[r2SCAN+U+rVV10] PdCuCs2Cl6 (space group I4/mmm): largest spin moment within a sphere = 0.36 μB